{"compound": "CsCaPO4", "space_group": "I-4", "method": "DFT (r2SCAN)", "unit cell volume (Z = 2) [Å³]": 290.8, "volume per atom [Å³]": 20.77}
{"compound": "Ni2RhTi", "space_group": "#194", "method": "DFT (PBE)", "unit cell volume [Å³]": 305.3, "number of formula units Z": 6, "volume per atom [Å³]": 12.72}
{"compound": "Ag3O", "space_group": "P-31m", "method": "BEEF-vdW", "unit cell volume [Å³]": 131.0, "number of atoms in the cell": 8, "volume per atom [Å³]": 16.38}
{"compound": "NbTaCN", "space_group": "#8", "method": "PET-OMAD-S (machine-learned potential)", "unit cell volume (16 atoms) [Å³]": 175.2, "volume per atom [Å³]": 10.95}
{"compound": "RhKS2", "space_group": "#166", "method": "AM05", "unit cell volume (hexagonal axes) [Å³]": 234.3, "number of formula units Z": 3}
{"compound": "Zn5Rh3", "space_group": "#65", "method": "DFT (r2SCAN)", "unit cell volume (16 atoms) [Å³]": 214.2}
{"compound": "In4YCa3", "space_group": "#123", "method": "DFT (r2SCAN)", "unit cell volume (8 atoms) [Å³]": 222.2, "volume per atom [Å³]": 27.78}
{"compound": "Al2NiRh3", "space_group": "#123", "method": "DFT (r2SCAN)", "unit cell volume (6 atoms) [Å³]": 77.86}
{"compound": "romarchite (tin monoxide)", "method": "r2SCANh", "unit cell volume [Å³]": 71.36, "number of formula units Z": 2}
{"compound": "Ba2GaSi3", "space_group": "R32", "method": "DFT (r2SCAN)", "unit cell volume (hexagonal axes) [Å³]": 944.6, "number of atoms in the cell": 36}
{"compound": "SnAl2PbO6", "space_group": "#44", "method": "DFT (PBE)", "unit cell volume [Å³]": 221.0, "number of atoms in the cell": 20}
{"compound": "CdMg3O4", "space_group": "R-3m", "method": "DFT (PBEsol)", "unit cell volume (hexagonal axes) [Å³]": 246.0, "number of formula units Z": 3}
{"compound": "Ca4Ba3H12BrCl", "space_group": "#174", "method": "DFT (r2SCAN)", "unit cell volume (21 atoms) [Å³]": 343.8}
{"compound": "CuZr2Ti", "space_group": "#99", "method": "PET-MAD-S 1.6 (machine-learned potential)", "unit cell volume [Å³]": 74.96, "number of formula units Z": 1}
{"compound": "PtMn3", "space_group": "#99", "method": "DFT (PBEsol)", "remark": "not the ground state", "unit cell volume (Z = 1) [Å³]": 48.72, "volume per atom [Å³]": 12.18}
{"compound": "2H-SiGe", "method": "BLYP", "unit cell volume [Å³]": 92.87, "number of formula units Z": 2}